{"formula": "Sn2O(CN2) (tin(II) oxide carbodiimide)", "sg": "No. 56", "xc": "r²SCAN", "unit cell volume [Å³]": 410.2, "number of atoms in the cell": 24}
{"formula": "Cr2Ru3Ir3", "sg": "No. 6", "xc": "r²SCAN", "unit cell volume (Z = 1) [Å³]": 108.7}
{"formula": "BiCr8Mo7F48", "sg": "No. 148", "xc": "r²SCAN+U", "unit cell volume (hexagonal axes) [Å³]": 2511, "number of atoms in the cell": 192}
{"formula": "HfAs2", "sg": "P4/nmm", "xc": "r²SCAN", "unit-cell volume [Å³]": 113.2, "number of formula units Z": 2}
{"formula": "Pd4CuIn", "sg": "No. 12", "xc": "PBEsol", "cell volume [Å³]": 177.8, "number of formula units Z": 2}
{"formula": "beta-tungsten diphosphide", "xc": "PET-OMAD-S (machine-learned potential)", "unit cell volume [Å³]": 174.2, "number of formula units Z": 4}
{"formula": "VFeGa", "sg": "No. 107", "xc": "PBEsol", "unit cell volume [Å³]": 72.59, "number of atoms in the cell": 6}
{"formula": "Al5P2As2Sb", "sg": "No. 160", "xc": "GFN1-xTB (tight binding)", "volume of the unit cell (hexagonal axes, 30 atoms) [Å³]": 664.1}
{"formula": "MgSnPAs", "sg": "No. 24", "xc": "r²SCAN", "volume of the unit cell (16 atoms) [Å³]": 419.7, "volume per atom [Å³]": 26.23}
{"formula": "Cs2Li14Pb3O14", "sg": "No. 71", "xc": "r²SCAN", "cell volume V [Å³]": 758.3, "number of atoms in the cell": 66}
{"formula": "wolframite-type MgWO4", "sg": "P2/c", "xc": "HSE06", "cell volume (12 atoms) [Å³]": 131.2}
{"formula": "Ni2CuAl", "sg": "I4/mmm", "xc": "PBEsol", "unit cell volume [Å³]": 89.53, "number of atoms in the cell": 8}
{"formula": "AgY2", "sg": "No. 123", "xc": "PBEsol", "unit cell volume [Å³]": 154.6, "number of atoms in the cell": 6, "volume per atom [Å³]": 25.77}
{"formula": "SrAgCl6", "sg": "R-3m", "xc": "r²SCAN", "cell volume (hexagonal axes) [Å³]": 636.2, "number of formula units Z": 3}
{"formula": "BaPb2WO6", "sg": "No. 148", "xc": "HSEsol", "volume of the conventional unit cell (hexagonal axes) [Å³]": 475.5, "number of formula units Z": 3}
{"formula": "Mg2BiN", "sg": "No. 166", "xc": "r²SCANh", "unit cell volume (hexagonal axes, Z = 3) [Å³]": 209.4, "volume per atom [Å³]": 17.45}